optB86b-vdW predicts that orthorhombic BaMgIn2Ge in Imm2, no. 44 has a mean density of states in a window of roughly ±0.2 eV centred on E_F of 0.452 states/eV per atom.

WC gives tetragonal Hf2Bi in I4/mmm, no. 139 a mean density of states in a window of roughly ±0.2 eV centred on E_F of 0.897 states/eV per atom.

LDA gives rhombohedral In3Al2NAs4 in R3m, no. 160 a mean density of states in a window of roughly ±0.2 eV centred on E_F of 0.076 states/eV per atom.

GGA-PBEsol gives hexagonal niobium monotelluride in P63/mmc, no. 194 ((11-20)-plane biaxial strain: +2%, cell clamped out of plane) a mean density of states in a window of roughly ±0.2 eV centred on E_F of 0.547 states/eV per atom, an average band velocity magnitude at E_F of 3.602 10⁵ m/s, an E(ε) − E(0) of 14.40 meV atom⁻¹ and an average of the two in-plane principal stresses (tension taken as positive) of 5.069 GPa.